First-principles data

formula; space group; system; theory; film RI at 248 nm; film k at 248 nm
Cu11O2(AsO4)6; P-1; gap: HSE06, wavelength: 248, period: 100, width: 30, height: 150; r2SCAN+U with the gap of HSE06, with independent particles; 2.09; 0.52